DFT results

At the HSE06 level, zinc-site molybdenum in zinc-blende ZnSe (F-43m) shows a transition level above valence band (+2/+1) of 0.80 eV and a transition level below conduction band (+2/+1) of 1.62 eV.

At the HSE06 level, arsenic-site tungsten in As1 Au1 O4 (C2/c) shows a transition level above valence band (+1/0) of 2.50 eV and a transition level below conduction band (+1/0) of 1.22 eV.

According to HSE06, a germanium vacancy defect in Cd1 Cu2 Ge1 S3 Te1 (Cm) has a transition level above valence band (+2/+1) of 0.54 eV, a transition level below conduction band (+2/+1) of 0.66 eV, a transition level above valence band (-1/-2) of 0.96 eV and a transition level below conduction band (-1/-2) of 0.24 eV.

At the HSE06 level, an oxygen vacancy defect in O3 Sn1 Ti1 (P21/m) (at (0.81, 0.25, 0.33) on a 2e lattice site) shows a transition level above valence band (+2/+1) of 1.44 eV, a transition level below conduction band (+2/+1) of 1.64 eV, a transition level above valence band (+1/0) of 2.03 eV, a transition level below conduction band (+1/0) of 1.05 eV, a transition level above valence band (0/-1) of 2.15 eV and a transition level below conduction band (0/-1) of 0.93 eV.

At the HSE06 level, chromium in an interstitial position in sinoite (Si2ON2) (remark: further charges may be stable) shows a transition level above valence band (-2/-3) of 6.30 eV and a transition level below conduction band (-2/-3) of 0.29 eV.

At the HSE06 level, tantalum-site iron in sulvanite-type Cu3TaTe4 shows a transition level above valence band (+1/0) of 0.02 eV, a transition level below conduction band (+1/0) of 1.70 eV, a transition level above valence band (0/-1) of 0.48 eV, a transition level below conduction band (0/-1) of 1.24 eV, a transition level above valence band (-1/-2) of 1.00 eV and a transition level below conduction band (-1/-2) of 0.72 eV.

According to DD-RSH-CAM, hafnium-site aluminum in Hf3 N2 O3 (Cm) (crystallographic site 2a located at 0, 0, 0) (remark: further charges may be stable) has a transition level above valence band (0/-1) of 0.92 eV and a transition level below conduction band (0/-1) of 4.30 eV.

At the DD-RSH-CAM level, an oxygen vacancy defect in As2 Ca1 O6 (P-31m) shows a transition level above valence band (+2/0) of 4.67 eV, a transition level below conduction band (+2/0) of 3.01 eV, a transition level above valence band (0/-1) of 6.03 eV, a transition level below conduction band (0/-1) of 1.64 eV, a transition level above valence band (-1/-2) of 6.37 eV and a transition level below conduction band (-1/-2) of 1.30 eV.

According to HSE06, a native germanium interstitial in β-GeS2 (P21/c) (remark: further charges may be stable) has a transition level above valence band (+2/0) of 1.54 eV, a transition level below conduction band (+2/0) of 1.93 eV, a transition level above valence band (0/-2) of 3.13 eV and a transition level below conduction band (0/-2) of 0.33 eV.

According to HSE06, cadmium-site indium in wurtz-stannite Cu2CdSiS4 has a transition level above valence band (+1/0) of 1.62 eV, a transition level below conduction band (+1/0) of 0.72 eV, a transition level above valence band (0/-1) of 1.72 eV and a transition level below conduction band (0/-1) of 0.61 eV.

According to r²SCAN with HSE06 band edges, copper in an interstitial position in C3 N6 Y2 (C2/m) has a transition level above valence band (+2/+1) of 0.43 eV, a transition level below conduction band (+2/+1) of 3.14 eV, a transition level above valence band (+1/0) of 2.65 eV, a transition level below conduction band (+1/0) of 0.92 eV, a transition level above valence band (0/-1) of 3.04 eV and a transition level below conduction band (0/-1) of 0.53 eV.

At the HSE06 level, a native hafnium interstitial in ordered Hf0.5Zr0.5O2 (P-4m2) (remark: further charges may be stable) shows a transition level above valence band (+4/+2) of 3.68 eV, a transition level below conduction band (+4/+2) of 2.27 eV, a transition level above valence band (+2/0) of 4.63 eV and a transition level below conduction band (+2/0) of 1.33 eV.

According to r²SCAN with HSE06 band edges, oxygen-site chlorine in Ba3 Bi2 O16 P4 (C2/c) (8f site at (0.07, 0.09, 0.05)) has a transition level above valence band (+1/0) of 3.87 eV and a transition level below conduction band (+1/0) of 1.66 eV.

At the HSE06 level, hydrogen in an interstitial position in ilmenite-type ZnTiO3 shows a transition level above valence band (+1/0) of 3.99 eV, a transition level below conduction band (+1/0) of 0.89 eV, a transition level above valence band (0/-1) of 4.19 eV and a transition level below conduction band (0/-1) of 0.69 eV.

According to DD-RSH-CAM, iron in an interstitial position in rhombohedral BaTiO3 (R3m) (remark: further charges may be stable) has a transition level above valence band (+4/+3) of 0.95 eV, a transition level below conduction band (+4/+3) of 4.27 eV, a transition level above valence band (+2/+1) of 3.66 eV and a transition level below conduction band (+2/+1) of 1.56 eV.

According to r²SCAN with HSE06 band edges, Mg on W's site in wolframite-type MgWO4 (P2/c) has a transition level above valence band (0/-1) of 1.64 eV, a transition level below conduction band (0/-1) of 3.21 eV, a transition level above valence band (-1/-2) of 1.94 eV, a transition level below conduction band (-1/-2) of 2.90 eV, a transition level above valence band (-2/-3) of 3.29 eV and a transition level below conduction band (-2/-3) of 1.56 eV.